First-principles data

Within r²SCAN, the (130) orthorhombic hafnium titanium phosphide HfTi2P surface (space group Cmcm, no. 63) is found to have an adsorption energy of whole NH3 in r2SCAN of -1.22 eV.